First-principles data

r²SCAN gives BaSr₃Co₂Pd₂N₂ [#69] (under biaxial strain of +1% in the (010) plane) a density of states within about 0.2 eV of the Fermi energy of 0.408 states/eV per atom, an E_strain of 2.540 meV atom⁻¹ and a mean biaxial stress (tension positive) of 1.915 GPa.
r²SCAN predicts that LaNiGe3 [Cmmm] has a wavelength of the reflectance dip of 430 nm and a dip reflectivity R_dip of 43 %.
r²SCAN gives glassy Si₀.₄₅B₀.₃₃Al₀.₂₂O₁.₇₂₅ (remark: a learned potential made the glass) a static dielectric constant of 4.324.
r²SCAN predicts that Y₂CuIn [#123] has an Y 4d electron count per atom (filled states) of 2.1, a DOS-weighted average of E − E_F over occupied Y 4d states of -1.99 eV, a Cu 3d electron count per atom (filled states) of 9.7, a DOS-weighted average of E − E_F over occupied Cu 3d states of -3.16 eV, an In 5s electron count per atom (filled states) of 1.2 and a DOS-weighted average of E − E_F over occupied In 5s states of -5.80 eV.
TASK gives LiScZr₂O₆ [#146] (remark: doubtful) a hole eff. mass (directional harmonic avg.) of 3.418 m_e.
r²SCAN predicts that GeRuTe [#14] (evaluated at temperature T = 300 K) has a phononic part of the thermal conductivity of 14 W m-1 K-1, a κ_lat without phonon-isotope scattering of 15 W m-1 K-1, a lattice contribution to the thermal conductivity with 100 nm grains of 7.9 W m-1 K-1, a lattice contribution to the thermal diffusivity of 6.7 mm²/s, a C_V per unit volume of 2.01 MJ/(m³ K) and a C_v-weighted anharmonic phonon linewidth as % of frequency of 0.39.
r²SCAN gives LaNiAl₄Ge₂ [#166] an avg. Bader vol. (La) of 22.9 Å3, an avg. Bader vol. (Ni) of 30.3 Å3, an avg. Bader vol. (Al) of 9.1 Å3 and an avg. Bader vol. (Ge) of 33.2 Å3.
r²SCAN gives Mn₃Al₅ [#139] an unscreened Drude plasma frequency ħω_p of 3.60 eV, a lowest of the three principal unscreened plasma energies of 3.47 eV, a position of the lowest plasmon resonance of 17.42 eV, a percentage of solar radiation absorbed by an opaque slab of 42 %, a daylight transmittance of a 10 nm film of 18 % and a spectral width of the hyperbolic regime of 0.00 eV.
HSE06+SOC predicts that electrons in SnGeSi2 [I-42d] has a Seebeck coefficient α for a doping density of 1e+18/cm³ at 900 K of -632 μV/K, a Seebeck coefficient α for a doping density of 1e+19/cm³ at 900 K of -466 μV/K, a Seebeck coefficient α for a doping density of 1e+20/cm³ at 900 K of -279 μV/K and a Seebeck coefficient α for a doping density of 1e+21/cm³ at 900 K of -132 μV/K.
r²SCAN predicts that TiCu₃Zn [#63] has a Re(ε) at 633 nm of 0.59 and an ε″(633 nm) of 18.
r2SCAN+rVV10 with HSE06 band edges predicts that trigonal Te(101̄0) covered by cubic PbTe(100) has a VBO (film − the substrate) of 0.0411 eV and a CBO (film − the substrate) of 0.0146 eV.
r2SCAN, for its lowest face predicts that BiNiSe [#198] has a γ_s of 0.49 J m⁻² and a work function Φ of 4.39 eV.
r²SCAN predicts that Sr₅Ru₄O₁₅ [#165] has an antiferromagnetic ordering temperature of 242 K, a magnetic transition temperature from mean-field theory (MFT) of 379 K, an asymptotic Curie temperature of -399 K and a maximum spin wave speed c_max of 32 km/s.
r²SCAN gives Al₁₀C₃N₆ [#160] a density ρ of 3.15 g/cm³, an energy relative to competing phases of 49 meV atom⁻¹ and an E_coh of 5.67 eV/atom.
r2SCAN+U predicts that Rb₂UI₅Cl [#107] has a shortest U–Cl distance of 2.60 Å, a shortest U–I distance of 3.02 Å and a shortest Rb–I distance of 4.12 Å.
r²SCAN gives GeB3 [Imma] an E_above_hull of 0.0 meV atom⁻¹, an E_coh of 5.63 eV/atom and a density ρ of 4.10 g/cm³.
r²SCAN predicts that CdPdPt₂O₆ [#65] has a band-gap shift per unit pressure of 15.2 meV/GPa, a calculated volumetric deformation potential of the energy gap of -3.23 eV, a calculated dE_g^dir/d ln V of -3.29 eV and a bulk modulus B of 213 GPa.
r²SCAN gives Ti₅Sb₃N [#193] a principal component of the electric field gradient at the antimony site of -18.2 ×10²¹ V/m², an asymmetry parameter of the electric field gradient at Sb of 0.86, an absolute value of eQV_zz/h at the antimony nucleus of 239 MHz, a highest zero-field quadrupole resonance frequency of the Sb nuclei of 64.6 MHz, a principal component of the electric field gradient at the nitrogen site of -0.45 ×10²¹ V/m² and an asymmetry parameter of the electric field gradient at N of 0.00.
r²SCAN predicts that L12 Fe₃Pd has a calculated band gap E_g of 0.0 eV.
HSE12 predicts that stannite Cu2ZnGeSe4 [I-42m] has a calculated band gap E_g of 1.2 eV. Measurements on Cu2ZnGeSe4 (phase not stated) find a band gap of 1.57 eV (300 K, direct, average or recommended value).
r²SCAN predicts that Cu₈Ge₂Si [#71] has a principal component of the electric field gradient at the germanium site of 5.54 ×10²¹ V/m², an asymmetry parameter of the electric field gradient at Ge of 0.56, an absolute value of eQV_zz/h at the germanium nucleus of 26.3 MHz, a highest zero-field quadrupole resonance frequency of the Ge nuclei of 4.27 MHz, a principal component of the electric field gradient at the silicon site of -3.36 ×10²¹ V/m² and an asymmetry parameter of the electric field gradient at Si of 0.20.
r2SCAN+rVV10 predicts that hafnium monoboride [#63] has a ΔE_f of -0.8 eV/atom. Experimentally, HfB (phase not stated) has a formation enthalpy of -47 kcal/mol (298 K).
r²SCAN predicts that La₁₂Co₅Sb [#71] has an avg. Bader vol. (La) of 28.9 Å3, an avg. Bader vol. (Co) of 23.0 Å3 and an avg. Bader vol. (Sb) of 45.8 Å3.
r2SCAN+SOC gives electrons in Pd3V2S8 [P-3m1] (remark: The undoped crystal's own electrons and holes change the coefficient by 10 μV/K or more up to 10¹⁸ per cm³ at 900 K, and the second set's often at heavier doping and lower temperature too. Those values hang on the gap, and on giving electrons and holes the same relaxation time. r2SCAN usually makes a gap too narrow. HSE06 gives these bands a gap of 1.71 eV) a (S²σ/τ)_max at room temperature of 8.5 ×10¹⁰ W/(m K² s), a (S²σ/τ)_max at T = 600 K of 18 ×10¹⁰ W/(m K² s) and a (S²σ/τ)_max at T = 900 K of 26 ×10¹⁰ W/(m K² s).